compound	symmetry	functional	remark	magnetic moment [μB/atom]
ThBN	Cmcm, #63	r²SCAN+rVV10	-	0.00
NiBaO₂	Cmcm, #63	r²SCAN+U+rVV10	-	0.00
Mn₂LiS₃	Cmc2₁, #36	r2SCAN	the magnetic order is undecided	0.00
AlZn₂NaS₄	I4̄, #82	r2SCAN	-	0.00
Ba2YBiO6	R-3	r2SCAN	-	0.00
CsY3Zn4Te2	P-3m1	r2SCAN	the magnetic order is undecided	0.03
tin telluride	R3̄m, #166	r2SCAN	-	0.00
BiSrK	P6₃/mmc, #194	r2SCAN	-	0.00